CeMgPd5P2 in P4/mmm; DFT (r2SCAN); R(450 nm) 51 %; R(550 nm) 59 %; R(633 nm) 64 %; R(650 nm) 65 %
ordered Hf0.5Zr0.5Pt3 in P6_3/mmc; DFT (r2SCAN); R(450 nm) 56 %; R(550 nm) 55 %; R(633 nm) 55 %; R(650 nm) 55 %